First-principles data

Crystal; Symmetry; Functional; Volume of the conventional unit cell [Å³]; Number of formula units Z
Nb4Co3Ni; Amm2, No. 38; DFT (r2SCAN); 225.0; 2